Calculated properties

TaSn$_3$SSe$_7$ (P3m1, trigonal), -1% isotropic strain within the (0001) plane
functional: r²SCAN+D3(BJ)
volume: 24.5 Å³ per atom

Ti4B3C (Pm-3m)
functional: PBEsol
volume: 10.9 Å³ per atom